Computed values

| Formula | Symmetry | Theory | Remark | Result |
|---|---|---|---|---|
| Pd12CuIn3 | P4/mmm | r2SCAN | - | unit-cell volume (Z = 1) 248.3 Å³ |
| 1T-Nb2CS2 | - | r2SCAN+D4 | - | unit-cell volume 81.00 Å³; number of atoms in the cell 5; volume per atom 16.20 Å³ |
| Y2CoAgO6 | R-3 | r2SCAN | - | unit-cell volume (hexagonal axes, Z = 3) 351.0 Å³ |
| AgInSn2 | P4/mmm | r2SCAN | - | unit-cell volume (Z = 1) 97.39 Å³; volume per atom 24.35 Å³ |
| Mn3Sn | Pm-3m | PET-OMat-S (machine-learned potential) | not the ground state | unit-cell volume (Z = 1) 50.39 Å³ |
| SrTi2O5 | Pnma | HSE06 | - | unit-cell volume (Z = 4) 417.6 Å³ |
| InGaAlAs3 | P3m1 | SevenNet-0 (machine-learned potential) | - | unit-cell volume 153.8 Å³; number of atoms in the cell 6 |
| VMoS3Se | P1 | rVV10 | - | unit-cell volume (Z = 1) 112.2 Å³; volume per atom 18.70 Å³ |
| AgSnF6 | P-1 | r2SCAN | - | unit-cell volume 116.2 Å³; number of formula units Z 1 |
| CsRb2Br3 | I4/mmm | r2SCAN+rVV10 | - | unit-cell volume 511.9 Å³; number of atoms in the cell 12 |
| SrNi3O4 | R-3c | PBE+U | - | unit-cell volume (hexagonal axes, Z = 6) 585.6 Å³ |
| Zr3HfZn4 | P4/mmm | r2SCAN | - | unit-cell volume 145.3 Å³; number of formula units Z 1; volume per atom 18.17 Å³ |
| NpPu2F8 | C2/m | r2SCAN | - | unit-cell volume 303.6 Å³; number of formula units Z 2 |
| Pb2SeTe | R-3m | PET-OMAD-S (machine-learned potential) | - | unit-cell volume (hexagonal axes) 370.3 Å³; number of formula units Z 3 |
| LaGaN2 | Pmmn | r2SCAN | - | unit-cell volume (8 atoms) 110.0 Å³ |
| PbHfO3 | Imma | HSE06 | - | unit-cell volume 278.4 Å³; number of atoms in the cell 20 |
| AuPS2 | Pm | rVV10 | - | unit-cell volume 91.09 Å³; number of formula units Z 1 |
| SnSi6C7 | R3m | PBEsol | - | unit-cell volume (hexagonal axes) 466.1 Å³; number of formula units Z 3 |
| LiAg3TiSe4 | P-43m | SevenNet-l3i5+D3(BJ) (machine-learned potential) | - | unit-cell volume (9 atoms) 219.7 Å³ |
| Ca2ScPd2 | P4/mbm | r2SCAN | - | unit-cell volume (Z = 2) 232.2 Å³ |
| La2Mn4Al3GaC2 | I4mm | PBEsol | - | unit-cell volume 351.2 Å³; number of formula units Z 2 |
| Th3Rh7Be2 | Cmmm | r2SCAN | - | unit-cell volume (24 atoms) 404.4 Å³ |
| ZrHfC2 | Pmmn | PBEsol | - | unit-cell volume 99.94 Å³; number of formula units Z 2; volume per atom 12.49 Å³ |
| Rb2PtHgH6 | P-3m1 | r2SCAN+rVV10 | - | unit-cell volume 215.8 Å³; number of atoms in the cell 10 |
| delafossite CuInO2 | - | PBEsol | - | unit-cell volume (hexagonal axes, Z = 3) 164.2 Å³ |
| Ba3Cd2Zn4O9 | C2/m | LDA | - | unit-cell volume 486.7 Å³; number of atoms in the cell 36 |
| Y3Sc2In2N7 | I4/mmm | PBEsol | - | unit-cell volume 364.7 Å³; number of formula units Z 2 |
| BaPtHgGa2 | I-4m2 | r2SCAN | - | unit-cell volume (Z = 2) 232.6 Å³; volume per atom 23.26 Å³ |
| Li5MnF8 | Cmmm | r2SCAN+U | - | unit-cell volume 276.9 Å³; number of atoms in the cell 28; volume per atom 9.890 Å³ |
| BaAgCu | P-6m2 | LDA | - | unit-cell volume 74.22 Å³; number of atoms in the cell 3 |
| FrVOF3 | Pbam | r2SCAN+U | - | unit-cell volume (Z = 4) 429.1 Å³ |
| LuPt2Si2 | I4/mmm | PBEsol | - | unit-cell volume 164.7 Å³; number of formula units Z 2 |